First-principles data

We ran AM05 on tetragonal MgRb$_2$H$_4$ [I4/mmm, No. 139] and found that its VRH-averaged elastic modulus E is 40.56 GPa, its C$_{11}$ is 45.52 GPa, its C$_{12}$ is 13.15 GPa and its C$_{33}$ is 35.91 GPa.